Computed values

According to PBEsol, Sr2PtCu3 [#166] has a volume of the conventional unit cell (hexagonal axes, Z = 3) of 332.2 Å³ and a volume per atom of 18.46 Å³.
At the SevenNet-0 (machine-learned potential) level, chalcopyrite AgInS2 [#122] shows a volume of the conventional unit cell (16 atoms) of 405.8 Å³.
According to r²SCAN+rVV10, LiAlGeS4 [#82] has a volume of the conventional unit cell of 294.0 Å³ and a number of formula units Z of 2.
At the PBE level, TaSi3C2Ge2 [#35] shows a volume of the conventional unit cell (Z = 2) of 254.9 Å³.
At the HSE06 level, NbIrZn [#187] shows a volume of the conventional unit cell (3 atoms) of 45.38 Å³.
According to PBEsol, Hf5Zr [#187] has a volume of the conventional unit cell (6 atoms) of 130.5 Å³ and a volume per atom of 21.75 Å³.
At the WC level, Rb2AuH5 [#107] shows a volume of the conventional unit cell of 305.2 Å³ and a number of formula units Z of 2.
At the PBEsol level, K2Nb3Se6 [P63/mcm] shows a volume of the conventional unit cell of 521.6 Å³ and a number of formula units Z of 2.
According to PET-OMAD-S (machine-learned potential), TeSe2 [#96] has a volume of the conventional unit cell of 347.8 Å³ and a number of formula units Z of 4.
At the r2SCAN level, MnScN2 [I41/amd] shows a volume of the conventional unit cell (Z = 4) of 165.0 Å³ and a volume per atom of 10.31 Å³.
At the SevenNet-0+D3(BJ) (machine-learned potential) level, Rb4HfTe4 [#121] shows a volume of the conventional unit cell of 978.9 Å³ and a number of formula units Z of 2.
At the optB86b-vdW level, Hg5S2Se3 [#119] shows a volume of the conventional unit cell of 569.1 Å³ and a number of formula units Z of 2.
At the PET-OMAD-S (machine-learned potential) level, NbS [#187] shows a volume of the conventional unit cell of 30.36 Å³, a number of atoms in the cell of 2 and a volume per atom of 15.18 Å³.
At the PBEsol level, LaSbSc2O6 [#155] shows a volume of the conventional unit cell (hexagonal axes) of 386.1 Å³ and a number of atoms in the cell of 30.
According to PET-OMAD-S (machine-learned potential), Cd3La4Ge [#123] (remark: doubtful: it relaxed to a cell whose proportions differ from the given one's by over 8%) has a volume of the conventional unit cell of 221.3 Å³ and a number of atoms in the cell of 8.
At the PBE+D3(BJ) level, AlB7N6P2 [Pm] shows a volume of the conventional unit cell (16 atoms) of 187.8 Å³.
According to LDA, MgZrRuRh [#99] has a volume of the conventional unit cell (Z = 1) of 61.83 Å³ and a volume per atom of 15.46 Å³.
According to PBEsol, MoPd2NiGe2 [P-4m2] has a volume of the conventional unit cell of 87.31 Å³ and a number of atoms in the cell of 6.
According to r²SCAN+rVV10, Bi2MgTe4 [Fd-3m] has a volume of the conventional unit cell of 2021 Å³, a number of atoms in the cell of 56 and a volume per atom of 36.09 Å³.
At the r2SCAN level, LiNi(SO4)F [P-1] shows a volume of the conventional unit cell (16 atoms) of 171.7 Å³.
According to r²SCAN+U, Ni6WO9 [#148] has a volume of the conventional unit cell (hexagonal axes, Z = 3) of 482.9 Å³.
At the r²SCAN+SOC level, Ba2AuP [Fm-3m] shows a volume of the conventional unit cell (Z = 4) of 488.8 Å³.
According to r2SCAN, Mn3FeSi4 [#146] has a volume of the conventional unit cell (hexagonal axes) of 278.4 Å³ and a number of atoms in the cell of 24.
At the r2SCAN level, Mg4Zn3 [#191] shows a volume of the conventional unit cell (Z = 1) of 128.1 Å³.